Simulation summary

tetragonal ordered Mg$_{0.75}$Cd$_{0.25}$ZnZr [I4mm] by SOGGA11 => energy of formation -0.14 eV per atom
rhombohedral ordered PbGe$_{0.2}$Sn$_{0.8}$ [R3m] by LAK (remark: doubtful: it includes the strain energy of another functional's geometry) => energy of formation 0.13 eV per atom
rhombohedral Fe$_3$Cd$_2$ [R-3m] by r2SCAN => energy of formation 0.25 eV per atom
orthorhombic ordered Sn$_{0.5}$Si$_{0.5}$O$_2$ [P222$_1$] by r2SCAN => energy of formation -2.21 eV per atom
InNbO3 [R-3] by r2SCAN => energy of formation -2.29 eV per atom
MgS [P63mc], started as P63mc by PET-OMAD-S (machine-learned potential) => energy of formation -1.42 eV per atom [experimental value: MgS (rock salt, Fm-3m): formation enthalpy -346 kJ/mol]
Ca2Co3Zn [R-3m] by r2SCAN (remark: doubtful: it includes the strain energy of another functional's geometry) => energy of formation 0.06 eV per atom
orthorhombic TaCo$_2$As$_3$ [Pmn2$_1$] by r²SCAN+rVV10 => energy of formation -0.36 eV per atom